DFT results

| Formula | Symmetry | Theory | Remark | Result |
|---|---|---|---|---|
| AlNi₅Mn | #123 | HSE06 | not the ground state; doubtful: it relaxed to a cell whose proportions differ from the given one's by over 8% | net magnetic moment 1.86 μB per formula unit |
| Ru2MoGa | Fm-3m | r2SCAN | - | total spin moment 0.00 μB/formula unit |
| NiBa₂SbO₆ | #225 | r2SCAN | - | magnetic moment 2.94 μB/formula unit |
| Eu2Co(SO4)2(TeO3)2 | P-1 | r²SCAN+U | - | total spin moment 15.00 μB per formula unit |
| Fe₃MoSi₆ | #116 | r2SCAN | - | total spin moment per formula unit 2.0 μB |
| Fe₄Zn₃O₆F₆ | #121 | PBE+U | - | magnetic moment per formula unit 0.00 μB |
| Mg₂TeI₂ | #166 | r²SCAN+rVV10 | - | magnetic moment 0.00 μB/formula unit |
| LaSr₃H₉ | #123 | r2SCAN | - | magnetic moment 0.00 μB per formula unit |
| Cd₂Si₂SbP₃ | #5 | r²SCAN+rVV10 | - | total spin moment 0.00 μB/formula unit |
| GaInCs₂F₆ | #146 | r2SCAN | - | magnetic moment 0.00 μB per formula unit |
| Co₃Ti₃SiGe₂ | #174 | r2SCAN | another spin order may be lower | M_tot 1.59 μB per formula unit |
| LiLuMgWO6 | R3 | r2SCAN | - | total spin moment per formula unit 0.00 μB |
| NaCr2O4 | C2/m | PBE | - | magnetic moment per formula unit 0.00 μB |
| ZnBa₂O₂Br₂ | #12 | r2SCAN | - | total magnetic moment 0.00 μB/formula unit |
| AlB2-type VB2 | P6/mmm | vdW-DF2 | - | total spin moment per formula unit 0.00 μB |
| AlGaGd₂O₆ | #146 | PBEsol | another spin order may be lower | magnetic moment 14.0 μB/formula unit |